DFT results

The (100) surface of TaB2 (I41/amd) (4.8 Å film) was studied in BEEF-vdW, where its density of states within about 0.2 eV of the Fermi level equals 0.413 states/eV per atom. Cd<sub>2</sub>Al (No. 71) was studied in DFT-PBEsol, where its density of states within about 0.2 eV of the Fermi level equals 0.343 states/eV per atom, its mean Fermi velocity equals 12.44 10⁵ m/s, its shear modulus (Hill average) equals 13.86 GPa, its Young's modulus (Hill average) equals 38.74 GPa, its Poisson's ratio (Hill average) equals 0.397 and its longitudinal speed of sound in a polycrystal equals 3.401 km/s. Within HSE12s, a (110)-oriented surface of FePd<sub>2</sub>Zn (No. 123) (3.9 Å film) is found to have a density of states within about 0.2 eV of the Fermi level of 0.348 states/eV per atom, a spin polarisation near the Fermi level of -20.18 % and a largest spin moment on one atom of 3.636 μB. A (100)-oriented surface of Ta<sub>3</sub>W<sub>2</sub>Mo<sub>3</sub> (No. 71) (4.8 Å film) was studied in DFT (r2SCAN), where its density of states within about 0.2 eV of the Fermi level equals 1.095 states/eV per atom. ZnLaSn (No. 139) (on the lattice of MgLaSn) was studied in MS-PBEl (remark: doubtful: the average over energy may be far from the value at the Fermi level itself, and can even change the other way), where its density of states within about 0.2 eV of the Fermi level equals 0.409 states/eV per atom. Within r²SCAN+D3(BJ)-ATM+SOC, L12 HfPt<sub>3</sub> (-2.25% biaxial strain in the (001) plane, other dimensions held) is found to have a density of states within about 0.2 eV of the Fermi level of 0.051 states/eV per atom, an energy relative to the unstrained cell of 31.56 meV/atom and a mean in-plane stress, positive in tension of -14.96 GPa. A (110)-oriented surface of NiCuAl<sub>2</sub> (No. 225) (8.2 Å film) was studied in r²SCAN+rVV10, where its density of states within about 0.2 eV of the Fermi level equals 0.429 states/eV per atom. Within DFT-PBEsol, P<sub>3</sub>Se<sub>2</sub>S<sub>2</sub> (No. 12) is found to have a density of states within about 0.2 eV of the Fermi level of 0.324 states/eV per atom. MnCo (No. 221) (+3% uniaxial strain along [001]) was studied in PBEsol+SOC, where its density of states within about 0.2 eV of the Fermi level equals 0.917 states/eV per atom, its largest spin moment on one atom equals 2.750 μB and its largest orbital moment on one atom, in size equals 0.041 μB. HfZrS<sub>3</sub> (No. 12) (+2.4% uniaxial strain along [100], other dimensions held) was studied in DFT (r2SCAN), where its density of states within about 0.2 eV of the Fermi level equals 0.456 states/eV per atom, its energy relative to the unstrained cell equals 5.435 meV/atom and its uniaxial stress, positive in tension equals 3.599 GPa. Hf2MoFe (Fm-3m) was studied in r²SCAN-L, where its density of states within about 0.2 eV of the Fermi level equals 1.315 states/eV per atom. Within TPSS, Sc<sub>2</sub>Si (No. 189) (on the lattice of Ti2Si) is found to have a density of states within about 0.2 eV of the Fermi level of 1.112 states/eV per atom. Within DFT-PBEsol, Mg<sub>7</sub>Zn (No. 187) (+0.5% uniaxial strain along [1-100]) (remark: doubtful) is found to have a density of states within about 0.2 eV of the Fermi level of 0.329 states/eV per atom. Within DFT-PBEsol, MgZr4Ag (P4/mmm) (on the lattice of MgZr4Cu) is found to have a density of states within about 0.2 eV of the Fermi level of 0.953 states/eV per atom, a Drude plasma energy (mean over directions) of 3.658 eV, a Drude plasma energy (in the basal plane) of 3.762 eV, a Drude plasma energy (along c) of 3.441 eV, a resistivity times mean free path, ρλ (mean over directions) of 13.98 10⁻¹⁶ Ω m² and a resistivity times mean free path, ρλ (in the basal plane) of 12.16 10⁻¹⁶ Ω m². Within MS2, Hf<sub>5</sub>Mg (No. 123) is found to have a density of states within about 0.2 eV of the Fermi level of 1.039 states/eV per atom. Within DFT-PBEsol, Y3Pd2Mg (P4/mmm) is found to have a density of states within about 0.2 eV of the Fermi level of 0.701 states/eV per atom.